Calculated properties

At the PET-OMAD-S (machine-learned potential) level, NaRbTeSe (space group P3m1) shows a lowest optical-branch frequency at the BZ center (negative for an imaginary mode) of -33.04 cm-1.
According to HSE06 hybrid DFT, mozartite CaMnSiO₄(OH) has a computed E_gap of 2.91 eV.
According to r²SCAN+U, CsTlNpBr₆ (space group P-31c, no. 163) has a site-projected magnetic moment of Np of 2.99 Bohr magnetons.
At the r²SCAN+rVV10 level, ordered Ba₀.₅Sr₀.₅IrSi (space group P4mm, no. 99) shows a real dielectric function ε_1(633 nm) of 0.59 and an imaginary permittivity ε″ at 633 nm of 10.
At the r2SCAN meta-GGA level, Hf₂RuPdBi₂ (space group I-42d, no. 122) shows a hydrostatic pressure coefficient of the energy gap of 59.3 meV/GPa, a computed band gap volume deformation potential of -7.70 eV, a computed volume deformation potential of the minimum direct band gap of -7.70 eV and an incompressibility K of 130 GPa.
According to rMS-RPBEl, TiNbSnC (space group P-6m2, no. 187) has a density of states N(E) averaged over approximately E_F ± 0.2 eV of 0.579 states/eV per atom.
At the r²SCAN+rVV10 level, Cs₆TeBr₄ (space group Cmcm, no. 63) shows a V/N of 49.7 Å³/atom.
At the HSE06 hybrid DFT level, LiPrGe (space group P-62m, no. 189) shows a 300 K intrinsic carrier concentration of 5.3e+18 cm⁻³, a 600 K intrinsic carrier concentration of 2.5e+19 cm⁻³ and a 900 K intrinsic carrier concentration of 6.5e+19 cm⁻³.
According to r2SCAN meta-GGA, LaMoO₄Br (space group Pc, no. 7) has a shear modulus of 30.5 GPa, a Young's modulus E of 79.9 GPa, a Poisson coefficient of 0.31, a mass per unit volume of 5.37 g cm⁻³, an incompressibility K of 69.1 GPa and a universal anisotropy index A^U of 1.1.
At the r2SCAN meta-GGA level, Er₂ZrS₅ (space group Pnma, no. 62) shows an electron density-of-states effective mass of 1.0 m_0, a conduction band effective density of states N_c at 300 K of 2.5e+19 cm⁻³, a spacing of the two lowest CBs of 0.25 eV, an effective mass of a hole (m*_h) of 0.72 m_0, a m_dh* of 0.69 m_0 and a valence band effective density of states N_v at 300 K of 1.4e+19 cm⁻³.
According to HSE06 hybrid DFT, AlTaW₄ (space group Cmmm, no. 65) has a lowest optical-branch frequency at the BZ center (negative for an imaginary mode) of 121.7 cm-1.
At the HSE06 hybrid DFT level, Co₇O₂(AsO₆)(AsO₄) (space group Imma, no. 74) shows a size of the largest magnetic moment inside any cobalt atomic sphere of 2.60 Bohr magnetons.
According to r²SCAN+rVV10, FeNbSe₃ (space group P2₁/m, no. 11) has an E_f of -0.73 eV/atom.
At the PBEsol+DMFT level, CrGeF₄ (space group C2/c, no. 15) (remark: not the ground state) shows a largest paramagnetic-state d-shell local moment at long times of 3.933 Bohr magnetons and a maximum short-time (τ = 0) d-shell moment of 3.959 Bohr magnetons.
According to r2SCAN meta-GGA, Y₄GaSnO (space group Cmcm, no. 63) has a Ga-site V_zz of -3.44 ×10²¹ V/m², an asymmetry parameter η of the Ga EFG tensor of 0.58, an absolute value of the nuclear quadrupole coupling constant of gallium of 14.2 MHz, a highest nuclear quadrupole resonance frequency of gallium of 7.51 MHz, a Sn-site V_zz of 4.41 ×10²¹ V/m² and an asymmetry parameter η of the Sn EFG tensor of 0.84.
According to r2SCAN meta-GGA, Hf₂Pt₃Au (space group P4mm, no. 99) has a DOS at E_F with SOC of 0.28 per eV per atom.